First-principles data

When LiYTe2 [#166] is calculated with PET-MAD-S 1.6 (machine-learned potential), the lowest optical phonon at the zone centre (negative if imaginary) is 93.29 cm⁻¹. We ran r²SCAN on Cs2As2OF10 [#11] and found that its electron density of states mass is 0.95 m_e, its effective density of conduction states at 300 K is 2.3e+19 per cm³, its distance to the next conduction band is 0.38 eV, its hole density of states mass is 26 m_e, its effective density of valence states at 300 K is 3.2e+21 per cm³ and its distance to the next valence band is 0.00 eV. When FeSbTe (P21/c) is measured, the density is 7.97 g/cm³ (arsenopyrite type, 298 K, X-ray density). We ran r²SCAN on FeSbTe [P21/c] and found that its energy above hull is 111 meV/atom, its cohesive energy is 3.14 eV/atom, its density is 8.24 g/cm³ and its formation energy with spin-orbit coupling is 0.028 eV/atom. When ordered CuIn0.5Al0.5S2 [#82] is calculated with r²SCAN, the largest Pockels coefficient is 1.80 pm/V, the largest n3r is 32.7 pm/V and the largest n3r over the permittivity along the field is 3.51 pm/V. We ran PBEsol on Al8N4AsP3 [#8] and found that its volume is 15 Å³ per atom. When negative charge carriers (e⁻) in ordered MgTe0.5Se0.5 [#8] is calculated with HSE06 with spin–orbit coupling, the highest power factor over relaxation time (300 K) is 3.1 ×10¹⁰ W/(m K² s), the highest power factor over relaxation time (600 K) is 12 ×10¹⁰ W/(m K² s) and the highest power factor over relaxation time (900 K) is 23 ×10¹⁰ W/(m K² s). We ran r²SCAN on SrCuAs2 [#139] and found that its wavelength (dip in reflectance) is 490 nm and its reflectance (dip in reflectance) is 30 %. When Zr substituting for Hf in HfTe3 [P21/m] (1 in 8) is calculated with r²SCAN, the density of states within about 0.4 eV of the Fermi level is 0.296 states/eV per atom. When Rh2MnGa [P4/mmm] is calculated with r²SCAN, the largest spin moment within a sphere is 3.90 μB. When ZrCuSiP [#129] is calculated with HSE06 (remark: doubtful: it includes the strain energy of another functional's geometry), the formation energy is -0.8 eV per atom. When V3MoSi2Ge2 [#25] is calculated with r²SCAN, the electron-phonon coupling constant λ is 0.502 and the electrons' mean free path at 300 K is 3.869 nm. We ran r²SCAN with HSE06 band edges on a missing Zn atom in ordered Mg0.5Zn0.5S [#115] (remark: further charges may be stable) and found that its unpaired electrons (charge +2) is 0.00, its unpaired electrons (charge 0) is 0.00, its unpaired electrons (charge -1) is 1 and its unpaired electrons (charge -2) is 0.00. When K2Er2HfSe6 [C2/m] is calculated with r²SCAN+rVV10, the mean electron effective mass is 0.61 electron masses. We ran r²SCAN on wolframite-type InVO4 [P2/c] (+3% biaxial strain in the (001) plane) and found that its longest distance from In to its first shell of neighbours is 2.407 Å and its strain normal to the (001) plane is -2.431 %. When ZrMo2O8 [P-3m1] is calculated with r²SCAN with spin–orbit coupling, the valence spin splitting is 0.00 meV, the valence spin splitting coefficient α is 0.00 eV Å, the conduction spin splitting is 0.00 meV and the conduction spin splitting coefficient α is 0.00 eV Å. We ran r²SCAN+rVV10 on W(110)/Ta-terminated Ta2AlC(0001) and found that its work of separation is 6.06 J/m², its work of adhesion (at most twice the metal's surface energy) is 6.06 J/m², its contact angle is 56.6 degrees and its spacing is 2.42 Å.